DFT results

magnesium platinum boride Mg2Pt6B (No. 225); DFT-r2SCAN; unit cell volume: 527.5 Å³; number of formula units Z: 4
Pt7Al (Fm-3m); DFT-r2SCAN; unit cell volume (32 atoms): 481.9 Å³
lanthanum gold magnesium antimonide LaAuMgSb2 (No. 156); DFT-HSE06; unit cell volume: 149.3 Å³; number of atoms in the cell: 5
LiNbNi2Sb2 (I-42d); DFT-r2SCAN; unit cell volume: 415.7 Å³; number of atoms in the cell: 24
BaBi2S2O4 (C2); DFT-HSE06; unit cell volume: 366.3 Å³; number of atoms in the cell: 18
YCuIn (P-62m); DFT-PBEsol; unit cell volume (9 atoms): 182.8 Å³
Br5 Cl1 Hf1 Rb2 (No. 107); rev-vdW-DF2; unit cell volume: 586.0 Å³; number of formula units Z: 2; volume per atom: 32.56 Å³
zinc blende CdS; DFT-PBE; unit cell volume: 212.3 Å³; number of formula units Z: 4